formula  space group  case  functional  result
InTiF5  Immm  -  r2SCAN+U+SOC  intrinsic thermopower at 900 K 607 μV K⁻¹
AlB12C2  No. 8  -  r2SCAN  rms displacement u_rms of Al along [100] at T = 298 K 0.048 angstrom; square root of the b-axis mean-square displacement of Al at 298 K 0.083 angstrom; u_rms,∥c(Al, 298 K) 0.064 angstrom; rms displacement u_rms of B along [100] at T = 298 K 0.058 angstrom; square root of the b-axis mean-square displacement of B at 298 K 0.056 angstrom; u_rms,∥c(B, 298 K) 0.058 angstrom
HfPuO3  No. 62  -  r2SCAN  average electron effective mass 1.80 m₀
Cd2Sn2Sb3P  C2  -  HSE06+SOC  intrinsic thermopower at 300 K -341 μV K⁻¹; intrinsic thermopower at 600 K -175 μV K⁻¹; intrinsic thermopower at 900 K -125 μV K⁻¹
cubic manganese selenide (100)/tetragonal Ga2AsP(001) [zincblende (100)] stack  -  -  r2SCAN+rVV10 with HSE06 band edges  barrier height for holes going from the film to the substrate -0.37 eV; barrier height for electrons going from the substrate to the film 0.07 eV
chalcopyrite copper gallium telluride  -  native gallium interstitial, at the chemical potential limit most favorable to the defect  r2SCAN+rVV10 with HSE06 band edges  formation energy in the +1 charge state with the Fermi level at the valence band maximum 1.45 eV; formation energy in the 0 charge state with the Fermi level at the valence band maximum 2.68 eV; formation energy in the -1 charge state with the Fermi level at the valence band maximum 4.06 eV; formation energy in the -2 charge state with the Fermi level at the valence band maximum 5.75 eV; formation energy in the -3 charge state with the Fermi level at the valence band maximum 7.48 eV
Co2Pd2Pt  I4mm  on the lattice of Co2Pd2Ni  HSE06  electronic density of states near the Fermi level (within about 0.2 eV) 0.389 states/eV per atom; near-E_F spin polarization -39.51 %; highest spin magnetic moment among all atomic sites 2.201 Bohr magnetons
VTiCrSe4  No. 8  -  r2SCAN+SOC  Cr orbital moment for magnetization along [0.34 0 1] 0.003 Bohr magnetons; Ti orbital moment for magnetization along [0.34 0 1] -0.014 Bohr magnetons; V orbital moment for magnetization along [0.34 0 1] -0.018 Bohr magnetons; Cr orbital moment for magnetization along the b axis 0.002 Bohr magnetons; Ti orbital moment for magnetization along the b axis -0.016 Bohr magnetons; V orbital moment for magnetization along the b axis -0.015 Bohr magnetons
Nb2SiC  No. 194  -  r2SCAN  compression modulus 217 GPa
ordered CaSe0.25Te0.75  No. 65  -  HSE12s  computed direct band gap 2.337 eV
Rh2Y5O12  No. 12  P = 16 GPa  optPBE-vdW  electronic density of states near the Fermi level (within about 0.4 eV) 0.405 states/eV per atom; near-E_F spin polarization -26.08 %; highest spin magnetic moment among all atomic sites 0.730 Bohr magnetons
trigonal V2ErK3O8  -  -  r2SCAN  O 2p orbital occupancy per atom 4.9; O 2p-band center vs. VBM (occupied states) -1.69 eV